DFT results

trigonal HfTi₃S₃Se₅ [P3m1, No. 156] by rVV10 -> formation enthalpy -1.26 eV per atom
orthorhombic TiS [Pnma, No. 62] by r2SCAN meta-GGA -> formation enthalpy -1.59 eV per atom [expt.: TiS (P63/mmc): formation enthalpy = -65 kcal/mol (298 K)]
Rh5CuGa6 [Immm] by r2SCAN meta-GGA -> formation enthalpy -0.59 eV per atom
rhombohedral NaLi₂NpBr₆ [R3, No. 146] by r2SCAN+U -> formation enthalpy -1.81 eV per atom